Calculated properties

HSE06 + spin-orbit coupling gives the InAs/CdSe heterojunction, pseudomorphic on InAs(110) (remark: this method failed a lab check: barrier for electrons) a conduction-band offset (CdSe minus InAs) of 0.282 eV.

HSE06 + spin-orbit coupling gives the GaSb/In$_{0.625}$Ga$_{0.375}$As$_{0.8125}$Sb$_{0.1875}$ heterojunction, pseudomorphic on GaSb(001) a conduction-band offset (In$_{0.625}$Ga$_{0.375}$As$_{0.8125}$Sb$_{0.1875}$ minus GaSb) of -0.797 eV, a valence-band offset (GaSb minus In$_{0.625}$Ga$_{0.375}$As$_{0.8125}$Sb$_{0.1875}$) of 0.331 eV, a calculated band gap E$_g$ of GaSb of 0.589 eV and a calculated band gap E$_g$ of In$_{0.625}$Ga$_{0.375}$As$_{0.8125}$Sb$_{0.1875}$ of 0.123 eV.

HSE06 + spin-orbit coupling predicts that the Al$_{0.0625}$Ga$_{0.9375}$As/Al$_{0.25}$Ga$_{0.75}$As heterojunction, pseudomorphic on GaAs(001) has a conduction-band offset (Al$_{0.25}$Ga$_{0.75}$As minus Al$_{0.0625}$Ga$_{0.9375}$As) of 0.140 eV, a valence-band offset (Al$_{0.0625}$Ga$_{0.9375}$As minus Al$_{0.25}$Ga$_{0.75}$As) of 0.110 eV, a calculated band gap E$_g$ of Al$_{0.0625}$Ga$_{0.9375}$As of 1.37 eV and a calculated band gap E$_g$ of Al$_{0.25}$Ga$_{0.75}$As of 1.62 eV.

HSE06 + spin-orbit coupling gives In0.375Ga0.625As/In0.4375Ga0.5625P on In0.375Ga0.625As(001) a conduction-band offset (In$_{0.4375}$Ga$_{0.5625}$P minus In$_{0.375}$Ga$_{0.625}$As) of 0.515 eV, a valence-band offset (In$_{0.375}$Ga$_{0.625}$As minus In$_{0.4375}$Ga$_{0.5625}$P) of 0.290 eV, a calculated band gap E$_g$ of In$_{0.375}$Ga$_{0.625}$As of 0.743 eV and a calculated band gap E$_g$ of In$_{0.4375}$Ga$_{0.5625}$P of 1.55 eV.

HSE06 + spin-orbit coupling gives the InP/In$_{0.625}$Al$_{0.3125}$Ga$_{0.0625}$As$_{0.75}$P$_{0.25}$ heterojunction, pseudomorphic on InP(001) a conduction-band offset (In$_{0.625}$Al$_{0.3125}$Ga$_{0.0625}$As$_{0.75}$P$_{0.25}$ minus InP) of 0.068 eV, a valence-band offset (InP minus In$_{0.625}$Al$_{0.3125}$Ga$_{0.0625}$As$_{0.75}$P$_{0.25}$) of -0.212 eV, a calculated band gap E$_g$ of InP of 1.384 eV and a calculated band gap E$_g$ of In$_{0.625}$Al$_{0.3125}$Ga$_{0.0625}$As$_{0.75}$P$_{0.25}$ of 1.240 eV.

HSE06 + spin-orbit coupling predicts that the ZnS$_{0.125}$Se$_{0.875}$/AlAs$_{0.375}$P$_{0.625}$ heterojunction, pseudomorphic on Zn$_{0.3125}$Mg$_{0.6875}$S(110) (remark: this method failed a lab check: barrier for electrons) has a conduction-band offset (AlAs$_{0.375}$P$_{0.625}$ minus ZnS$_{0.125}$Se$_{0.875}$) of -0.110 eV.

a dielectric-dependent hybrid + spin-orbit coupling predicts that the Ba$_{0.5}$Sr$_{0.5}$HfO$_3$/CaZrO$_3$ heterojunction, pseudomorphic on PbZr$_{0.25}$Hf$_{0.75}$O$_3$(001) (remark: this method failed a lab check: barrier for electrons) has a conduction-band offset (CaZrO$_3$ minus Ba$_{0.5}$Sr$_{0.5}$HfO$_3$) of 0.014 eV.

HSE06 + spin-orbit coupling predicts that CdSe/Zn0.5625Mg0.4375Se0.8125Te0.1875 on ZnTe(110) has a conduction-band offset (Zn$_{0.5625}$Mg$_{0.4375}$Se$_{0.8125}$Te$_{0.1875}$ minus CdSe) of 0.671 eV, a valence-band offset (CdSe minus Zn$_{0.5625}$Mg$_{0.4375}$Se$_{0.8125}$Te$_{0.1875}$) of -0.0846 eV, a calculated band gap E$_g$ of CdSe of 1.38 eV and a calculated band gap E$_g$ of Zn$_{0.5625}$Mg$_{0.4375}$Se$_{0.8125}$Te$_{0.1875}$ of 1.97 eV.

HSE06 + spin-orbit coupling predicts that InP/In0.6875Al0.3125As0.6875P0.3125 on InP(001) has a conduction-band offset (In$_{0.6875}$Al$_{0.3125}$As$_{0.6875}$P$_{0.3125}$ minus InP) of 0.103 eV, a valence-band offset (InP minus In$_{0.6875}$Al$_{0.3125}$As$_{0.6875}$P$_{0.3125}$) of -0.179 eV, a calculated band gap E$_g$ of InP of 1.384 eV and a calculated band gap E$_g$ of In$_{0.6875}$Al$_{0.3125}$As$_{0.6875}$P$_{0.3125}$ of 1.308 eV.

HSE06 + spin-orbit coupling gives the Al$_{0.4375}$Ga$_{0.5625}$As$_{0.125}$P$_{0.875}$/GaP heterojunction, pseudomorphic on GaP(001) a conduction-band offset (GaP minus Al$_{0.4375}$Ga$_{0.5625}$As$_{0.125}$P$_{0.875}$) of 0.265 eV, a valence-band offset (Al$_{0.4375}$Ga$_{0.5625}$As$_{0.125}$P$_{0.875}$ minus GaP) of -0.140 eV, a calculated band gap E$_g$ of Al$_{0.4375}$Ga$_{0.5625}$As$_{0.125}$P$_{0.875}$ of 2.093 eV and a calculated band gap E$_g$ of GaP of 2.218 eV.

a dielectric-dependent hybrid + spin-orbit coupling gives β-Al0.25Ga1.75O3/β-Al0.75In0.25GaO3 on β-Ga2O3(001) a conduction-band offset (β-Al$_{0.75}$In$_{0.25}$GaO$_3$ minus β-Al$_{0.25}$Ga$_{1.75}$O$_3$) of 0.255 eV, a calculated band gap E$_g$ of β-Al$_{0.25}$Ga$_{1.75}$O$_3$ of 5.23 eV and a calculated band gap E$_g$ of β-Al$_{0.75}$In$_{0.25}$GaO$_3$ of 5.50 eV.

a dielectric-dependent hybrid + spin-orbit coupling gives the PbTi$_{0.25}$Ge$_{0.75}$O$_3$/La$_{0.5}$Y$_{0.5}$GaO$_3$ heterojunction, pseudomorphic on SrTiO$_3$(001) (remark: this method failed a lab check: barrier for electrons) a conduction-band offset (La$_{0.5}$Y$_{0.5}$GaO$_3$ minus PbTi$_{0.25}$Ge$_{0.75}$O$_3$) of 2.059 eV.